Simulation summary

Formula & Space group & Theory & Remark & net magnetic moment per f.u. [Bohr magnetons] \\
\hline
LiCu$_{4}$Cd$_{6}$Ga$_{5}$S$_{16}$ & P2 & r2SCAN & - & 0.00 \\
P2NBr7 & Amm2 & r2SCAN+D4 & - & 0.00 \\
C$_{12}$H$_{8}$Cl$_{2}$CuN$_{4}$ & P2$_{1}$/c & r2SCAN+rVV10 & - & 0.00 \\
Sc$_{4}$Zr$_{3}$O$_{12}$ & R$\bar{3}$ & HSE06 & - & 0.00 \\
Heusler Co$_{2}$FeGe & Fm$\bar{3}$m & revPBE & - & 5.53 \\
Co2Pt2Ni5 & C2/m & PBEsol+SOC & - & 7.49 \\
CoAu2O4 & Pnma & r2SCAN & another spin order may be lower & 3.00 \\
TlBaAg$_{2}$Te$_{4}$ & I4mm & r2SCAN+rVV10 & - & 0.00 \\
CrCoPd6 & P4/mmm & HSE06 & not the ground state & 7.60 \\
RuNb$_{2}$O$_{7}$ & C222$_{1}$ & r2SCAN+rVV10 & - & 0.00 \\
NiAu$_{2}$GeO$_{4}$ & P2/m & r2SCAN+U & - & 0.00 \\
EuW2Si2N & P4/mmm & r2SCAN & - & 6.68 \\